DFT results

Formula  Space group  System  observed  Functional  Result
LiCe2HO3  Immm  -  -  r2SCAN meta-GGA  nearest neighbours (Li–H) 1.75 Å; nearest neighbours (Li–O) 1.87 Å; nearest neighbours (Ce–O) 2.37 Å
Y4C7  P21/c  positive charge carriers (holes)  -  HSE06 with spin–orbit coupling  Seebeck coefficient at 900 K (doping 1e+18 per cm³) -36 μV/K; Seebeck coefficient at 900 K (doping 1e+19 per cm³) 150 μV/K; Seebeck coefficient at 900 K (doping 1e+20 per cm³) 196 μV/K; Seebeck coefficient at 900 K (doping 1e+21 per cm³) 90 μV/K
Rh  Fm-3m  uniaxial strain ∥ [111]: +1.2%  unstrained Rh (Fm-3m): density 12.41 g/cm³ (at STP); unstrained Rh (fcc, Fm-3m): a = 3.803 Å (298 K)  r2SCAN meta-GGA  lattice constant a 3.809 Å; density 12.37 g/cm³; mean distance to the nearest neighbour 2.680 Å; shortest distance from Rh to its first shell of neighbours 2.680 Å; longest distance from Rh to its first shell of neighbours 2.706 Å; mean transverse strain -0.235 %
CaZn7O8  P3m1  conduction electrons  -  r²SCAN with spin–orbit coupling  Seebeck coefficient at 900 K (doping 1e+18 per cm³) -454 μV/K; Seebeck coefficient at 900 K (doping 1e+19 per cm³) -260 μV/K; Seebeck coefficient at 900 K (doping 1e+20 per cm³) -102 μV/K